Calculated properties

| Compound | Space group | Theory | Result |
|---|---|---|---|
| WMoPt4 | P4/mmm | DFT-PBEsol | volume of the unit cell 90.12 Å³; number of atoms in the cell 6 |
| rock-salt BaS | - | DFT (r2SCAN) | volume of the unit cell 265.2 Å³; number of formula units Z 4 |
| CaY2Au3 | P4/mmm | r2SCAN+SOC | volume of the unit cell (Z = 1) 138.8 Å³ |
| B2SeS2 | P21/c | r2SCAN+rVV10 | volume of the unit cell 839.2 Å³; number of atoms in the cell 40 |
| Pd4CuAg | P-3m1 | r2SCAN-L | volume of the unit cell 90.66 Å³; number of atoms in the cell 6 |
| Cu2BC2 | I4/mmm | DFT-PBE | volume of the unit cell 98.75 Å³; number of atoms in the cell 10 |
| Ba5Mn3O12F | P63/m | r2SCAN+U | volume of the unit cell 707.7 Å³; number of atoms in the cell 42 |
| Mg4Se3S | R3m | PET-MAD-S 1.6 (machine-learned potential) | volume of the unit cell (hexagonal axes) 767.1 Å³; number of atoms in the cell 24 |
| La3Sn2N3O4 | Immm | DFT-PBE | volume of the unit cell 358.0 Å³; number of formula units Z 2 |
| Mn2B | Fddd | DFT (r2SCAN) | volume of the unit cell 411.0 Å³; number of formula units Z 16 |
| hexagonal Pd2Ge | P-62m | DFT (r2SCAN) | volume of the unit cell 135.5 Å³; number of atoms in the cell 9 |
| FeGaO4 | I41md | hybrid DFT (HSE06) | volume of the unit cell (24 atoms) 227.0 Å³ |
| LaSiBO5 | P31 | DFT (r2SCAN) | volume of the unit cell (24 atoms) 277.0 Å³ |
| Zr3Cu3Sn3H2 | P-62m | DFT (r2SCAN) | volume of the unit cell 170.6 Å³; number of formula units Z 1; volume per atom 15.51 Å³ |
| LaTaO4 | Pna21 | DFT (r2SCAN) | volume of the unit cell 657.6 Å³; number of formula units Z 8; volume per atom 13.70 Å³ |
| La3Co4Si4 | Immm | DFT (r2SCAN) | volume of the unit cell 403.0 Å³; number of atoms in the cell 22 |
| Ga3AlNP3 | Amm2 | GFN1-xTB (tight binding) | volume of the unit cell (Z = 2) 318.8 Å³ |
| La6As3PSe2 | C2 | r2SCAN+SOC | volume of the unit cell 695.8 Å³; number of formula units Z 2; volume per atom 28.99 Å³ |
| GeSb2Se4 | R3m | DFT (LDA) | volume of the unit cell (hexagonal axes, Z = 3) 510.2 Å³ |
| InAlBN3 | P3m1 | DFT (LDA) | volume of the unit cell (Z = 1) 61.60 Å³ |
| C18H16N4Pt | C2/c | r2SCAN+rVV10 | volume of the unit cell 1507 Å³; number of atoms in the cell 156 |
| HfZr3C4 | Pm-3m | DFT-PBEsol | volume of the unit cell (8 atoms) 100.9 Å³ |
| Zn3SSe2 | I-4m2 | Stillinger-Weber (force field) | volume of the unit cell (Z = 2) 262.7 Å³ |
| VRu3 | P63/mmc | SevenNet-l3i5 (machine-learned potential) | volume of the unit cell 110.5 Å³; number of atoms in the cell 8 |
| NbMoS4 | R3m | HSE06+D3(BJ) | volume of the unit cell (hexagonal axes, Z = 3) 308.2 Å³ |
| Bi4MgO9 | P2/c | DFT (r2SCAN) | volume of the unit cell (Z = 2) 398.2 Å³ |
| LiCdF3 | R3c | DFT (r2SCAN) | volume of the unit cell (hexagonal axes, 30 atoms) 345.0 Å³; volume per atom 11.50 Å³ |
| Co4PdPt5Ni2 | P1 | EAM (force field) | volume of the unit cell 155.1 Å³; number of atoms in the cell 12 |
| K2CdSnS3Se | Cm | vdW-DF3-opt1 | volume of the unit cell (Z = 2) 448.3 Å³ |
| PtAg2Cu4 | I4/mmm | vdW-DF-cx | volume of the unit cell 210.8 Å³; number of formula units Z 2; volume per atom 15.06 Å³ |
| As4S3 | P213 | r2SCAN+rVV10 | volume of the unit cell (Z = 4) 758.2 Å³ |
| YCo9Zn2 | P4/mbm | DFT (r2SCAN) | volume of the unit cell (Z = 2) 304.3 Å³ |